First-principles data

h-BN (space group P63/mmc), B vacancy
functional: r²SCAN+rVV10 with HSE06 band edges
remark: The perfect crystal gains by a distortion that a defect or a carrier set off in another calculation, so it is probably unstable at 0 K, and these numbers are for the undistorted form
E(-2/-1) - E_VBM: 4.42 eV
E_CBM - E(-2/-1): 0.45 eV

CaRh3Si2 (space group #191)
functional: PBEsol+DMFT
maximum PM-phase persistent d-shell moment: 0.014 Bohr magnetons
highest instantaneous on-site magnetic moment of the d electrons: 1.105 Bohr magnetons
quasiparticle mass renormalization: 1.059